Calculated properties

Q: What does r2SCAN give for Pt3Cu4Zn [Immm]?
A: The Drude plasma frequency is 5.02 eV, the Fermi-surface rms average of v_F is 6.18 ×10⁵ m/s, the resistivity–mean free path product (ρλ) is 13.8 ×10⁻¹⁶ Ω m², the lowest plasma frequency ω_p is 4.46 eV, the maximum plasma energy ħω_p is 5.68 eV and the product of bulk resistivity and mean free path (ρ_0λ) along the optimal axis is 11.7 ×10⁻¹⁶ Ω m².

Task: estimate the r2SCAN result for the Mg-Ni-Zn compound MgNi2Zn2 [P4/mbm, no. 127].
Answer: Drude plasma frequency 5.18 eV, Fermi-surface rms average of v_F 6.39 ×10⁵ m/s, resistivity–mean free path product (ρλ) 12.2 ×10⁻¹⁶ Ω m², lowest plasma frequency ω_p 4.45 eV, maximum plasma energy ħω_p 5.51 eV and product of bulk resistivity and mean free path (ρ_0λ) along the optimal axis 11.2 ×10⁻¹⁶ Ω m²

Task: estimate the r2SCAN result for the Ag-Al compound AgAl4 [I4/m, no. 87].
Answer: Drude plasma frequency 9.49 eV, Fermi-surface rms average of v_F 13.2 ×10⁵ m/s, resistivity–mean free path product (ρλ) 7.63 ×10⁻¹⁶ Ω m², lowest plasma frequency ω_p 9.09 eV, maximum plasma energy ħω_p 10.23 eV and product of bulk resistivity and mean free path (ρ_0λ) along the optimal axis 6.55 ×10⁻¹⁶ Ω m²

Q: What does r2SCAN give for Ti2CSe [P6_3/mmc, no. 194]?
A: The Drude plasma frequency is 2.71 eV, the Fermi-surface rms average of v_F is 3.65 ×10⁵ m/s, the resistivity–mean free path product (ρλ) is 28.9 ×10⁻¹⁶ Ω m², the lowest plasma frequency ω_p is 2.57 eV, the maximum plasma energy ħω_p is 2.77 eV and the product of bulk resistivity and mean free path (ρ_0λ) along the optimal axis is 26.6 ×10⁻¹⁶ Ω m².

Q: What does r2SCAN give for ScTiSe3 (scandium titanium selenide) [C2/m, no. 12]?
A: The Drude plasma frequency is 0.53 eV, the Fermi-surface rms average of v_F is 1.37 ×10⁵ m/s, the resistivity–mean free path product (ρλ) is 251 ×10⁻¹⁶ Ω m², the lowest plasma frequency ω_p is 0.48 eV, the maximum plasma energy ħω_p is 0.60 eV and the product of bulk resistivity and mean free path (ρ_0λ) along the optimal axis is 198 ×10⁻¹⁶ Ω m².

Task: estimate the r2SCAN result for the La-Mg-Zn compound La3Mg4Zn4 [Immm, no. 71].
Answer: Drude plasma frequency 2.45 eV, Fermi-surface rms average of v_F 2.71 ×10⁵ m/s, resistivity–mean free path product (ρλ) 24.1 ×10⁻¹⁶ Ω m², lowest plasma frequency ω_p 1.81 eV, maximum plasma energy ħω_p 2.98 eV and product of bulk resistivity and mean free path (ρ_0λ) along the optimal axis 17.4 ×10⁻¹⁶ Ω m²

Task: estimate the r2SCAN result for YZn11Ge (yttrium zinc germanide) [C2/m, no. 12].
Answer: Drude plasma frequency 5.40 eV, Fermi-surface rms average of v_F 8.39 ×10⁵ m/s, resistivity–mean free path product (ρλ) 15.3 ×10⁻¹⁶ Ω m², lowest plasma frequency ω_p 4.76 eV, maximum plasma energy ħω_p 6.31 eV and product of bulk resistivity and mean free path (ρ_0λ) along the optimal axis 11.9 ×10⁻¹⁶ Ω m²

Task: estimate the r2SCAN+U result for Ba2Tb2Co4O11 [P2].
Answer: Drude plasma frequency 1.89 eV, Fermi-surface rms average of v_F 4.47 ×10⁵ m/s, resistivity–mean free path product (ρλ) 67.1 ×10⁻¹⁶ Ω m², lowest plasma frequency ω_p 0.24 eV, maximum plasma energy ħω_p 2.91 eV and product of bulk resistivity and mean free path (ρ_0λ) along the optimal axis 29.1 ×10⁻¹⁶ Ω m²

Q: What does r2SCAN give for Ni3Zn2Si (nickel zinc silicide) [Cmmm, no. 65]?
A: The Drude plasma frequency is 5.83 eV, the Fermi-surface rms average of v_F is 5.67 ×10⁵ m/s, the resistivity–mean free path product (ρλ) is 8.57 ×10⁻¹⁶ Ω m², the lowest plasma frequency ω_p is 5.45 eV, the maximum plasma energy ħω_p is 6.24 eV and the product of bulk resistivity and mean free path (ρ_0λ) along the optimal axis is 8.05 ×10⁻¹⁶ Ω m².

Task: estimate the r2SCAN result for SnBa3Sb2O9 [P-3m1, no. 164].
Answer: Drude plasma frequency 2.52 eV, Fermi-surface rms average of v_F 6.96 ×10⁵ m/s, resistivity–mean free path product (ρλ) 56.9 ×10⁻¹⁶ Ω m², lowest plasma frequency ω_p 2.44 eV, maximum plasma energy ħω_p 2.68 eV and product of bulk resistivity and mean free path (ρ_0λ) along the optimal axis 56.6 ×10⁻¹⁶ Ω m²

Q: What does r2SCAN give for the Hf-Co-Al compound HfCo4Al [F-43m, no. 216]?
A: The Drude plasma frequency is 3.06 eV, the Fermi-surface rms average of v_F is 2.07 ×10⁵ m/s, the resistivity–mean free path product (ρλ) is 12.2 ×10⁻¹⁶ Ω m² and the spin polarisation of the current is 1 %.

Task: estimate the r2SCAN result for the Ni-Cu-Ga-Al compound NiCuGaAl [F-43m, no. 216].
Answer: Drude plasma frequency 7.47 eV, Fermi-surface rms average of v_F 10.9 ×10⁵ m/s and resistivity–mean free path product (ρλ) 9.60 ×10⁻¹⁶ Ω m²

Task: estimate the r2SCAN result for TaRu [Cmmm].
Answer: Drude plasma frequency 5.90 eV, Fermi-surface rms average of v_F 5.06 ×10⁵ m/s, resistivity–mean free path product (ρλ) 7.61 ×10⁻¹⁶ Ω m², lowest plasma frequency ω_p 5.82 eV, maximum plasma energy ħω_p 6.01 eV and product of bulk resistivity and mean free path (ρ_0λ) along the optimal axis 6.84 ×10⁻¹⁶ Ω m²

Task: estimate the r2SCAN result for the Ti-Fe compound TiFe3 [Fm-3m, no. 225].
Answer: Drude plasma frequency 4.72 eV, Fermi-surface rms average of v_F 3.87 ×10⁵ m/s, resistivity–mean free path product (ρλ) 10.3 ×10⁻¹⁶ Ω m² and spin polarisation of the current -11 %

Task: estimate the r2SCAN result for Cu2TiSn [P63/mmc].
Answer: Drude plasma frequency 1.96 eV, Fermi-surface rms average of v_F 2.70 ×10⁵ m/s, resistivity–mean free path product (ρλ) 37.3 ×10⁻¹⁶ Ω m², lowest plasma frequency ω_p 1.86 eV, maximum plasma energy ħω_p 2.13 eV and product of bulk resistivity and mean free path (ρ_0λ) along the optimal axis 30.8 ×10⁻¹⁶ Ω m²

Q: What does r2SCAN give for C36 ZrFe2 [P63/mmc]?
A: The Drude plasma frequency is 2.76 eV, the Fermi-surface rms average of v_F is 2.70 ×10⁵ m/s, the resistivity–mean free path product (ρλ) is 18.6 ×10⁻¹⁶ Ω m², the lowest plasma frequency ω_p is 2.75 eV, the maximum plasma energy ħω_p is 2.77 eV and the product of bulk resistivity and mean free path (ρ_0λ) along the optimal axis is 17.1 ×10⁻¹⁶ Ω m².

Q: What does r2SCAN give for La6AuIn5 [Immm]?
A: The Drude plasma frequency is 2.42 eV, the Fermi-surface rms average of v_F is 2.83 ×10⁵ m/s, the resistivity–mean free path product (ρλ) is 27.3 ×10⁻¹⁶ Ω m², the lowest plasma frequency ω_p is 2.29 eV, the maximum plasma energy ħω_p is 2.65 eV and the product of bulk resistivity and mean free path (ρ_0λ) along the optimal axis is 23.5 ×10⁻¹⁶ Ω m².

Task: estimate the r2SCAN result for the Y-Ni-Zn compound YNi6Zn6 [Immm, no. 71].
Answer: Drude plasma frequency 3.90 eV, Fermi-surface rms average of v_F 3.98 ×10⁵ m/s, resistivity–mean free path product (ρλ) 14.0 ×10⁻¹⁶ Ω m², lowest plasma frequency ω_p 2.78 eV, maximum plasma energy ħω_p 5.20 eV and product of bulk resistivity and mean free path (ρ_0λ) along the optimal axis 8.59 ×10⁻¹⁶ Ω m²

Q: What does r2SCAN give for La2AgC [Cmcm]?
A: The Drude plasma frequency is 3.09 eV, the Fermi-surface rms average of v_F is 3.99 ×10⁵ m/s, the resistivity–mean free path product (ρλ) is 21.5 ×10⁻¹⁶ Ω m², the lowest plasma frequency ω_p is 1.84 eV, the maximum plasma energy ħω_p is 3.77 eV and the product of bulk resistivity and mean free path (ρ_0λ) along the optimal axis is 14.9 ×10⁻¹⁶ Ω m².

Q: What does r2SCAN give for the Nb-V-Co-Ni compound Nb2V2CoNi [Amm2, no. 38]?
A: The Drude plasma frequency is 1.48 eV, the Fermi-surface rms average of v_F is 1.10 ×10⁵ m/s, the resistivity–mean free path product (ρλ) is 27.5 ×10⁻¹⁶ Ω m², the lowest plasma frequency ω_p is 1.08 eV, the maximum plasma energy ħω_p is 1.82 eV and the product of bulk resistivity and mean free path (ρ_0λ) along the optimal axis is 19.3 ×10⁻¹⁶ Ω m².

Task: estimate the r2SCAN result for Ti8Nb2Rh [C2/m].
Answer: Drude plasma frequency 2.38 eV, Fermi-surface rms average of v_F 1.94 ×10⁵ m/s, resistivity–mean free path product (ρλ) 18.7 ×10⁻¹⁶ Ω m², lowest plasma frequency ω_p 2.06 eV, maximum plasma energy ħω_p 2.60 eV and product of bulk resistivity and mean free path (ρ_0λ) along the optimal axis 16.3 ×10⁻¹⁶ Ω m²

Task: estimate the r2SCAN result for Tm2Ni3B6 (thulium nickel boride) [Cmmm, no. 65].
Answer: Drude plasma frequency 3.36 eV, Fermi-surface rms average of v_F 3.67 ×10⁵ m/s, resistivity–mean free path product (ρλ) 17.9 ×10⁻¹⁶ Ω m², lowest plasma frequency ω_p 2.76 eV, maximum plasma energy ħω_p 3.69 eV and product of bulk resistivity and mean free path (ρ_0λ) along the optimal axis 15.2 ×10⁻¹⁶ Ω m²

Q: What does r2SCAN give for Zr3C2 (zirconium carbide) [P-3m1, no. 164]?
A: The Drude plasma frequency is 3.05 eV, the Fermi-surface rms average of v_F is 3.96 ×10⁵ m/s, the resistivity–mean free path product (ρλ) is 22.7 ×10⁻¹⁶ Ω m², the lowest plasma frequency ω_p is 2.25 eV, the maximum plasma energy ħω_p is 3.38 eV and the product of bulk resistivity and mean free path (ρ_0λ) along the optimal axis is 18.8 ×10⁻¹⁶ Ω m².

Task: estimate the r2SCAN result for the Ca-Mg-Ga compound CaMgGa [Pnma, no. 62].
Answer: Drude plasma frequency 3.45 eV, Fermi-surface rms average of v_F 4.15 ×10⁵ m/s, resistivity–mean free path product (ρλ) 18.4 ×10⁻¹⁶ Ω m², lowest plasma frequency ω_p 3.07 eV, maximum plasma energy ħω_p 4.02 eV and product of bulk resistivity and mean free path (ρ_0λ) along the optimal axis 13.9 ×10⁻¹⁶ Ω m²